r2SCAN+U run on ferrous dihydrogen pyrophosphate in C2/c, calculated at 600 K finished: lattice thermal conductivity along the a axis within a single 100 nm grain = 1.9 W/(m·K)
r2SCAN+rVV10 run on AgInTe3Zn in Cm, calculated at 300 K finished: lattice thermal conductivity along the a axis within a single 100 nm grain = 1.2 W/(m·K), phonon thermal conductivity in the b direction inside one 100 nm grain = 1.8 W/(m·K), intragrain lattice thermal conductivity along c for a grain size of 100 nm = 1.1 W/(m·K)
DFT-r2SCAN run on titanium pyroarsenate in P21/c, calculated at 600 K finished: lattice thermal conductivity along the a axis within a single 100 nm grain = 1.9 W/(m·K), phonon thermal conductivity in the b direction inside one 100 nm grain = 1.5 W/(m·K), intragrain lattice thermal conductivity along c for a grain size of 100 nm = 1.5 W/(m·K)
DFT-r2SCAN run on CeClO4V in C2/m, calculated at 600 K finished: lattice thermal conductivity along the a axis within a single 100 nm grain = 1.6 W/(m·K), phonon thermal conductivity in the b direction inside one 100 nm grain = 1.2 W/(m·K), intragrain lattice thermal conductivity along c for a grain size of 100 nm = 1.8 W/(m·K)
r2SCAN+rVV10 run on bismuth tellurium chloride in P63mc, calculated at 300 K finished: lattice thermal conductivity along the a axis within a single 100 nm grain = 2.3 W/(m·K), phonon thermal conductivity in the b direction inside one 100 nm grain = 2.3 W/(m·K), intragrain lattice thermal conductivity along c for a grain size of 100 nm = 0.50 W/(m·K)
r2SCAN+U run on CaCoGe2O6 in C2/c, at 300 K finished: lattice thermal conductivity along the a axis within a single 100 nm grain = 3.5 W/(m·K), phonon thermal conductivity in the b direction inside one 100 nm grain = 3.0 W/(m·K), intragrain lattice thermal conductivity along c for a grain size of 100 nm = 5.1 W/(m·K)
DFT-r2SCAN run on FeS5Th2 in C2/c, calculated at 300 K finished: lattice thermal conductivity along the a axis within a single 100 nm grain = 1.5 W/(m·K), phonon thermal conductivity in the b direction inside one 100 nm grain = 1.2 W/(m·K), intragrain lattice thermal conductivity along c for a grain size of 100 nm = 1.6 W/(m·K)
DFT-r2SCAN run on CaAgAs in Pnma, at 300 K finished: lattice thermal conductivity along the a axis within a single 100 nm grain = 1.0 W/(m·K), phonon thermal conductivity in the b direction inside one 100 nm grain = 1.1 W/(m·K), intragrain lattice thermal conductivity along c for a grain size of 100 nm = 0.89 W/(m·K)
DFT-r2SCAN run on sodium cadmium orthophosphate in Pnma, calculated at 300 K finished: lattice thermal conductivity along the a axis within a single 100 nm grain = 1.6 W/(m·K), phonon thermal conductivity in the b direction inside one 100 nm grain = 2.5 W/(m·K), intragrain lattice thermal conductivity along c for a grain size of 100 nm = 2.1 W/(m·K)
DFT-r2SCAN run on CaMn2NP in Cmcm, calculated at 300 K finished: lattice thermal conductivity along the a axis within a single 100 nm grain = 7.0 W/(m·K), phonon thermal conductivity in the b direction inside one 100 nm grain = 6.1 W/(m·K), intragrain lattice thermal conductivity along c for a grain size of 100 nm = 8.4 W/(m·K)
DFT-r2SCAN run on O6PtRuSr2 in C2/m, calculated at 300 K finished: lattice thermal conductivity along the a axis within a single 100 nm grain = 2.5 W/(m·K), phonon thermal conductivity in the b direction inside one 100 nm grain = 3.9 W/(m·K), intragrain lattice thermal conductivity along c for a grain size of 100 nm = 4.4 W/(m·K)
DFT-r2SCAN run on TaON in I41md, at 300 K finished: lattice thermal conductivity along the a axis within a single 100 nm grain = 9.6 W/(m·K), phonon thermal conductivity in the b direction inside one 100 nm grain = 9.6 W/(m·K), intragrain lattice thermal conductivity along c for a grain size of 100 nm = 2.7 W/(m·K)